Simulation summary

Formula, Symmetry, Method, Result
AgMnIO6, "P312, #149", r2SCAN meta-GGA, mean Bader basin volume (Ag) 18.0 Å³; mean Bader basin volume (Mn) 6.8 Å³; mean Bader basin volume (I) 8.9 Å³; mean Bader basin volume (O) 13.3 Å³
double perovskite Eu2HoTaO6, -, r2SCAN meta-GGA, mean Bader basin volume (Eu) 17.5 Å³; mean Bader basin volume (Ho) 12.6 Å³; mean Bader basin volume (Ta) 9.1 Å³; mean Bader basin volume (O) 13.6 Å³
Rb2MgSnTe4, "I-42m, #121", r2SCAN+rVV10, mean Bader basin volume (Rb) 27.4 Å³; mean Bader basin volume (Mg) 7.8 Å³; mean Bader basin volume (Sn) 24.6 Å³; mean Bader basin volume (Te) 49.7 Å³
NbPd8Cu2, "C2/m, #12", r2SCAN meta-GGA, mean Bader basin volume (Nb) 12.3 Å³; mean Bader basin volume (Pd) 15.5 Å³; mean Bader basin volume (Cu) 11.6 Å³
C15H16N4O4, "C2221, #20", r2SCAN+rVV10, mean Bader basin volume (C) 9.9 Å³; mean Bader basin volume (H) 5.0 Å³; mean Bader basin volume (O) 17.3 Å³; mean Bader basin volume (N) 12.5 Å³
Mg6In12Sn, R-3m, r2SCAN meta-GGA, mean Bader basin volume (Mg) 9.0 Å³; mean Bader basin volume (In) 31.9 Å³; mean Bader basin volume (Sn) 46.2 Å³
Sr5W2N7, "P-1, #2", r2SCAN meta-GGA, mean Bader basin volume (Sr) 18.4 Å³; mean Bader basin volume (W) 13.4 Å³; mean Bader basin volume (N) 19.2 Å³
hexagonal perovskite Ba3YbRu2O9, -, r2SCAN meta-GGA, mean Bader basin volume (Ba) 22.6 Å³; mean Bader basin volume (Yb) 11.6 Å³; mean Bader basin volume (Ru) 9.9 Å³; mean Bader basin volume (O) 13.0 Å³
Mg4TiPd5, "P4/mmm, #123", r2SCAN meta-GGA, mean Bader basin volume (Mg) 5.6 Å³; mean Bader basin volume (Ti) 10.4 Å³; mean Bader basin volume (Pd) 24.8 Å³
YGe2, Cmcm, r2SCAN meta-GGA, mean Bader basin volume (Y) 15.7 Å³; mean Bader basin volume (Ge) 24.4 Å³
Hf2SnB, "R-3m, #166", r2SCAN meta-GGA, mean Bader basin volume (Hf) 14.5 Å³; mean Bader basin volume (Sn) 29.5 Å³; mean Bader basin volume (B) 16.3 Å³
Pd12Au3Al, "P4/mmm, #123", r2SCAN meta-GGA, mean Bader basin volume (Pd) 15.5 Å³; mean Bader basin volume (Au) 17.2 Å³; mean Bader basin volume (Al) 6.8 Å³
CsMo3Se3, "P63/m, #176", r2SCAN+rVV10, mean Bader basin volume (Cs) 36.2 Å³; mean Bader basin volume (Mo) 14.6 Å³; mean Bader basin volume (Se) 32.5 Å³
BaCaAu, "P21/c, #14", r2SCAN meta-GGA, mean Bader basin volume (Ba) 36.4 Å³; mean Bader basin volume (Ca) 23.2 Å³; mean Bader basin volume (Au) 57.7 Å³
La2Ag2In3, Cmcm, r2SCAN meta-GGA, mean Bader basin volume (La) 25.5 Å³; mean Bader basin volume (Ag) 24.2 Å³; mean Bader basin volume (In) 28.9 Å³
V12PdSn3, "Pmmm, #47", r2SCAN meta-GGA, mean Bader basin volume (V) 12.8 Å³; mean Bader basin volume (Pd) 21.0 Å³; mean Bader basin volume (Sn) 22.5 Å³